Calculated properties

We ran PET-OMAD-S+D3(BJ) (machine-learned potential) on 2H-WSe2 and found that its unit cell volume (6 atoms) is 112.9 Å³.
When Rb2BaCd2O4 (C2/m) is calculated with HSE06 hybrid DFT, the unit cell volume (Z = 2) is 384.5 Å³ and the volume per atom is 21.36 Å³.